First-principles data

RbBrO$_{3}$ (rubidium bromate) (space group R3m, rhombohedral), n-type conduction | r2SCAN + spin-orbit coupling | highest power factor normalised by the relaxation time at 300 K 6.1 ×10¹⁰ W/(m K² s) | highest power factor normalised by the relaxation time at 600 K 22 ×10¹⁰ W/(m K² s) | highest power factor normalised by the relaxation time at 900 K 43 ×10¹⁰ W/(m K² s)
Zn$_{5}$Te$_{4}$S (space group Imm2, orthorhombic), n-type conduction | HSE06 + spin-orbit coupling | highest power factor normalised by the relaxation time at 300 K 2.3 ×10¹⁰ W/(m K² s) | highest power factor normalised by the relaxation time at 600 K 8.2 ×10¹⁰ W/(m K² s) | highest power factor normalised by the relaxation time at 900 K 16 ×10¹⁰ W/(m K² s)
Sr$_{5}$OS$_{4}$ (space group I4, tetragonal), n-type conduction | HSE06 + spin-orbit coupling | highest power factor normalised by the relaxation time at 300 K 11 ×10¹⁰ W/(m K² s) | highest power factor normalised by the relaxation time at 600 K 27 ×10¹⁰ W/(m K² s) | highest power factor normalised by the relaxation time at 900 K 44 ×10¹⁰ W/(m K² s)
LaTaS$_{4}$ (space group I4$_{1}$/amd, tetragonal), n-type conduction | r2SCAN + spin-orbit coupling | highest power factor normalised by the relaxation time at 300 K 3.8 ×10¹⁰ W/(m K² s) | highest power factor normalised by the relaxation time at 600 K 10 ×10¹⁰ W/(m K² s) | highest power factor normalised by the relaxation time at 900 K 16 ×10¹⁰ W/(m K² s)
CaNb2O6 (space group Pbcn), holes | r2SCAN + spin-orbit coupling | highest power factor normalised by the relaxation time at 300 K 12 ×10¹⁰ W/(m K² s) | highest power factor normalised by the relaxation time at 600 K 21 ×10¹⁰ W/(m K² s) | highest power factor normalised by the relaxation time at 900 K 23 ×10¹⁰ W/(m K² s)
SrBr2 (space group Pnma), electrons | HSE06 + spin-orbit coupling | max. power factor/τ (Seebeck magnitude ≥ 100 μV/K, T = 300 K) 2.6 ×10¹⁰ W/(m K² s) | max. power factor/τ (Seebeck magnitude ≥ 100 μV/K, T = 600 K) 7.7 ×10¹⁰ W/(m K² s)
ZrSnS$_{3}$ (space group Pnma, orthorhombic), hole transport | r2SCAN + spin-orbit coupling (remark: The undoped crystal's own electrons and holes change the coefficient by 10 μV/K or more up to 10¹⁸ per cm³ at 900 K, and the second set's often at heavier doping and lower temperature too. Those values hang on the gap, and on giving electrons and holes the same relaxation time. r2SCAN usually makes a gap too narrow. HSE06 gives these bands a gap of 1.52 eV) | highest power factor normalised by the relaxation time at 300 K 5.5 ×10¹⁰ W/(m K² s) | highest power factor normalised by the relaxation time at 600 K 12 ×10¹⁰ W/(m K² s) | highest power factor normalised by the relaxation time at 900 K 17 ×10¹⁰ W/(m K² s)
Ba$_{2}$ZrS$_{4}$ (space group I4/mmm, tetragonal), n-type conduction | r2SCAN + spin-orbit coupling (remark: The undoped crystal's own electrons and holes change the coefficient by 10 μV/K or more up to 10¹⁸ per cm³ at 900 K, and the second set's often at heavier doping and lower temperature too. Those values hang on the gap, and on giving electrons and holes the same relaxation time. r2SCAN usually makes a gap too narrow. HSE06 gives these bands a gap of 1.35 eV) | highest power factor normalised by the relaxation time at 300 K 7.3 ×10¹⁰ W/(m K² s) | highest power factor normalised by the relaxation time at 600 K 14 ×10¹⁰ W/(m K² s) | highest power factor normalised by the relaxation time at 900 K 20 ×10¹⁰ W/(m K² s)
CsHoS2 (space group R-3m), electrons | r2SCAN + spin-orbit coupling | highest power factor normalised by the relaxation time at 300 K 11 ×10¹⁰ W/(m K² s) | highest power factor normalised by the relaxation time at 600 K 31 ×10¹⁰ W/(m K² s) | highest power factor normalised by the relaxation time at 900 K 55 ×10¹⁰ W/(m K² s)
AgVTeO6 (space group P-31c), holes | r2SCAN + spin-orbit coupling (remark: The undoped crystal's own electrons and holes change the coefficient by 10 μV/K or more up to 10¹⁹ per cm³ at 300 K, up to 10²⁰ at 600 K and up to 10²¹ at 900 K, and the second set's often at heavier doping and lower temperature too. Those values, of which some even have their sign reversed, hang on the gap, and on giving electrons and holes the same relaxation time. r2SCAN usually makes a gap too narrow. HSE06 gives these bands a gap of 1.08 eV) | highest power factor normalised by the relaxation time at 300 K 13 ×10¹⁰ W/(m K² s) | highest power factor normalised by the relaxation time at 600 K 22 ×10¹⁰ W/(m K² s) | highest power factor normalised by the relaxation time at 900 K 17 ×10¹⁰ W/(m K² s)
Ba5Nb4O15 (space group P-3m1), electrons | HSE06 + spin-orbit coupling | highest power factor normalised by the relaxation time at 300 K 15 ×10¹⁰ W/(m K² s) | highest power factor normalised by the relaxation time at 600 K 34 ×10¹⁰ W/(m K² s) | highest power factor normalised by the relaxation time at 900 K 48 ×10¹⁰ W/(m K² s)
cubic hafnium pyrovanadate (space group Pa$\bar{3}$, cubic), hole transport | HSE06 + spin-orbit coupling (remark: The holes are so heavy that they may hop rather than move in bands, which the calculation assumes) | highest power factor normalised by the relaxation time at 300 K 14 ×10¹⁰ W/(m K² s) | highest power factor normalised by the relaxation time at 600 K 14 ×10¹⁰ W/(m K² s)
SrInAsO (space group P63mc), holes | HSE06 + spin-orbit coupling | max. power factor/τ (Seebeck magnitude ≥ 100 μV/K, T = 300 K) 4.4 ×10¹⁰ W/(m K² s) | max. power factor/τ (Seebeck magnitude ≥ 100 μV/K, T = 600 K) 16 ×10¹⁰ W/(m K² s)
C$_{4}$H$_{12}$N$_{12}$Na$_{2}$O$_{6}$ (space group C2/m, monoclinic), hole transport | r2SCAN + spin-orbit coupling (remark: The holes are so heavy that they may hop rather than move in bands, which the calculation assumes) | highest power factor normalised by the relaxation time at 300 K 1.3 ×10¹⁰ W/(m K² s) | highest power factor normalised by the relaxation time at 600 K 0.73 ×10¹⁰ W/(m K² s) | highest power factor normalised by the relaxation time at 900 K 0.53 ×10¹⁰ W/(m K² s)
Na$_{2}$PtC$_{2}$ (space group P$\bar{3}$m1, trigonal), n-type conduction | r2SCAN + spin-orbit coupling (remark: The undoped crystal's own electrons and holes change the coefficient by 10 μV/K or more up to 10¹⁸ per cm³ at 300 K, up to 10¹⁹ at 600 K and up to 10²⁰ at 900 K, and the second set's often at heavier doping and lower temperature too. Those values hang on the gap, and on giving electrons and holes the same relaxation time. r2SCAN usually makes a gap too narrow. HSE06 gives these bands a gap of 0.62 eV) | highest power factor normalised by the relaxation time at 300 K 7.5 ×10¹⁰ W/(m K² s) | highest power factor normalised by the relaxation time at 600 K 19 ×10¹⁰ W/(m K² s) | highest power factor normalised by the relaxation time at 900 K 33 ×10¹⁰ W/(m K² s)
BrCl (bromine monochloride) (space group Cmcm, orthorhombic), n-type conduction | r2SCAN + spin-orbit coupling | highest power factor normalised by the relaxation time at 300 K 21 ×10¹⁰ W/(m K² s) | highest power factor normalised by the relaxation time at 600 K 43 ×10¹⁰ W/(m K² s) | highest power factor normalised by the relaxation time at 900 K 52 ×10¹⁰ W/(m K² s)